DFT results

According to PET-OMAD-S (machine-learned potential), AsGeY2 [Cmcm] has a cell volume of 368.5 Å³ and a number of atoms in the cell of 16. At the PBEsol level, cadmium aluminate (CdAl2O4) [P-42m] shows a unit-cell volume (Z = 1) of 91.96 Å³. At the r²SCAN+rVV10 level, SnReMoS6 [P3m1] shows a unit-cell volume of 176.0 Å³, a number of formula units Z of 1 and a volume per atom of 19.55 Å³. At the r²SCAN level, Co2Fe8InSn [I4/mmm] shows a volume of the unit cell (Z = 2) of 315.9 Å³ and a volume per atom of 13.16 Å³. According to r²SCAN, AuIr3Sr2 [R-3m] has a volume of the unit cell (hexagonal axes, Z = 3) of 353.8 Å³ and a volume per atom of 19.65 Å³. According to SevenNet-0 (machine-learned potential), Al2CuNi [Cm] has a unit cell volume (Z = 2) of 102.5 Å³ and a volume per atom of 12.81 Å³. At the rev-vdW-DF2 level, ordered Mg0.5Zn0.5CuO2 [Pmm2] shows a unit cell volume of 88.16 Å³, a number of atoms in the cell of 8 and a volume per atom of 11.02 Å³. According to PBEsol, Ga3P2As [Imm2] has a volume of the conventional unit cell (12 atoms) of 250.7 Å³ and a volume per atom of 20.89 Å³. At the PET-OMATPES (a learned potential that was trained on r²SCAN), at its own relaxed structure and not DFT's level, Cu2Mg [Fd-3m] shows a conventional cell volume of 336.2 Å³, a number of atoms in the cell of 24 and a volume per atom of 14.01 Å³. At the PBE+D3 level, Bi2Mg [P6/mmm] shows a unit-cell volume of 89.82 Å³ and a number of formula units Z of 1. According to r²SCAN, Cd2O6SnTi [R3] has a conventional cell volume (hexagonal axes) of 376.0 Å³ and a number of formula units Z of 3. According to PBEsol, CoP3Si2 [Imm2] has a unit-cell volume (Z = 2) of 201.2 Å³. At the r²SCAN+U level, BaMn2CmO6 [P4/mmm] shows a unit cell volume (10 atoms) of 117.6 Å³. At the HSE06 level, Hf3OP [Cmcm] shows a cell volume of 307.7 Å³, a number of atoms in the cell of 20 and a volume per atom of 15.39 Å³. At the r²SCAN+SOC level, CaCu4Sb2 [R-3m] shows a volume of the conventional unit cell (hexagonal axes, Z = 3) of 384.9 Å³. According to PET-OMat-S (machine-learned potential), AgRb5Te3 [P-62m] has a conventional cell volume of 453.1 Å³, a number of formula units Z of 1 and a volume per atom of 50.34 Å³. According to PBEsol, BaHfO6PbSr [P42/mmc] has a unit-cell volume (Z = 2) of 293.7 Å³ and a volume per atom of 14.68 Å³. According to r²SCAN+rVV10, As2Au3F18 [P21/c] has a cell volume of 615.9 Å³ and a number of atoms in the cell of 46. At the PBEsol level, CuNi [P4/nmm] shows a unit-cell volume of 43.10 Å³ and a number of formula units Z of 2. According to LDA, AlCaGaMg5 [C2/c] has a volume of the unit cell (32 atoms) of 728.0 Å³. According to PBE, frohbergite (iron ditelluride) has a volume of the conventional unit cell of 128.4 Å³ and a number of atoms in the cell of 6. At the PET-OMat-S (machine-learned potential) level, Al4Ca2Ga3Pd [P-4m2] shows a cell volume V (Z = 1) of 199.6 Å³. According to r²SCAN+rVV10, KSb2Se4 [P-1] has a conventional cell volume (14 atoms) of 408.0 Å³. At the r²SCAN+U level, GeMn7O24Pr8 [P-1] shows a volume of the unit cell of 484.4 Å³, a number of formula units Z of 1 and a volume per atom of 12.11 Å³. According to PBEsol, GaInN4Sc2 [Cmmm] has a volume of the conventional unit cell of 178.2 Å³ and a number of formula units Z of 2. According to PBEsol, SeTe2Zn3 [P63mc] has a unit cell volume of 312.6 Å³ and a number of formula units Z of 2. According to GFN1-xTB (tight binding), ordered Sn0.5Ge2.5C [R3m] has a cell volume V (hexagonal axes) of 466.1 Å³, a number of atoms in the cell of 24 and a volume per atom of 19.42 Å³. According to r²SCAN, Al3C3Hf2Mn4 [C2/c] has a volume of the conventional unit cell (Z = 4) of 598.6 Å³. At the MACE-MPA-0+D3(BJ) (machine-learned potential) level, ordered Mg0.25Cd0.5Hg0.25Te [Cm] shows a unit cell volume (16 atoms) of 555.6 Å³ and a volume per atom of 34.72 Å³. At the r²SCAN level, Ag3Al2V3O12 [Ia-3d] shows a conventional cell volume of 1842 Å³ and a number of atoms in the cell of 160. According to MACE-MPA-0 (machine-learned potential), Au12SbSn3 [Pmm2] has a unit cell volume (Z = 1) of 316.5 Å³. According to PBEsol, SrCu3Si4O12 [Im-3] has a unit cell volume (Z = 2) of 342.5 Å³ and a volume per atom of 8.563 Å³.